## monoclinic ordered Sn₀.₅Si₂.₅N₄ (Pm, No. 6)
PET-OMat-S (machine-learned potential) results
cell volume V: 161.6 Å³
number of atoms in the cell: 14
volume per atom: 11.54 Å³

## monoclinic YTa₃N₆ (P2₁/m, No. 11)
r²SCAN results
cell volume V (20 atoms): 227.0 Å³
volume per atom: 11.35 Å³

## C15 ZrCo2 (Fd-3m)
vdW-DF3-opt2 results
cell volume V: 320.4 Å³
number of formula units Z: 8

## tetragonal Hg₂GeTe₄ (I4̄, No. 82)
r²SCAN+rVV10 results
cell volume V (14 atoms): 457.4 Å³
volume per atom: 32.67 Å³

## monoclinic La₄Rh₇B₄ (Cm, No. 8)
GGA-PBE results
cell volume V (30 atoms): 530.1 Å³

## orthorhombic Rh₂Si (Pnma, No. 62)
B3LYP results
cell volume V (Z = 4): 163.7 Å³

## cubic Laves phase TaCo₂
HSE06+D3 results
cell volume V: 312.0 Å³
number of atoms in the cell: 24

## triclinic C₉H₉NO₂ (P1̄, No. 2)
rVV10 results
cell volume V: 368.0 Å³
number of formula units Z: 2
volume per atom: 8.762 Å³